formula  symmetry  case  theory  lowest zone-center optical phonon frequency (negative if imaginary) [cm⁻¹]
BaFScSi  P4/nmm  under biaxial strain of +1.5% in the (100) plane  hybrid DFT (HSE06)  54.55
As2SSb2SeTe4  P2/m  -  HSE06+D3(BJ)  51.53
As2In2KORb  Cm  shear strain of +0.75% between the [010] and [100] directions  PET-MAD-S 1.6 (machine-learned potential)  68.26
Cu2GeLa6Se14Si  P3  -  DFT (PBEsol)  44.61
BBrMg2N2  C2/c  -  B3LYP  65.78
titanium monoselenide  P63/mmc  +0.5% [0001] uniaxial strain  hybrid DFT (HSE06)  176.5
NiAs-type niobium monosulfide  -  +1% [1-100] uniaxial strain  MACE-MPA-0 (machine-learned potential)  124.9
AlF6In2  C2/m  -  DFT (PBEsol)  71.75